Simulation summary

With r2SCAN+rVV10, we obtain for ScSbTe3 (C2/c) a net magnetisation of 0.00 μB per formula unit.
With r2SCAN, we obtain for Ti₂FeIr (Fm3̄m) a total spin moment of 0.9 μB per formula unit.
With HSE06, we obtain for BaHfP₂ (R3̄m) a total magnetic moment of 0.00 μB/formula unit.
Calculations on TiRh₃ (Pm3̄m) with r2SCAN yield a net magnetisation per formula unit of 0.00 Bohr magnetons.
Calculations on Cs₃(O₂)₂ (Fdd2) with r2SCAN+rVV10 (remark: the magnetic order is undecided) yield a net magnetisation of 1.00 μB per formula unit.
Calculations on Li3NiOF3 (P4/mmm) with r2SCAN+U yield a total spin moment of 0.00 μB per formula unit.
Calculations on ferroelectric BaAl₂O₄ with r2SCAN yield a magnetic moment of 0.00 μB/formula unit.
Calculations on LiSrAs (P6̄m2) with r2SCAN yield a magnetic moment per formula unit of 0.00 μB.
With HSE06, we obtain for CuNi₃O₄ (Cmmm) (remark: the magnetic order is undecided) a net magnetisation per formula unit of 0.00 Bohr magnetons.
Calculations on CsYO2 (R-3m) with r2SCAN+rVV10 yield a total magnetic moment of 0.00 μB per formula unit.
Calculations on BaAgVO₄ (P3̄m1) with r2SCAN+U yield a net magnetisation per formula unit of 0.00 Bohr magnetons.
With r2SCAN, we obtain for PrCo₂Ge₂ (I4/mmm) (remark: 4f moments left out) a magnetic moment of 0.00 μB/formula unit.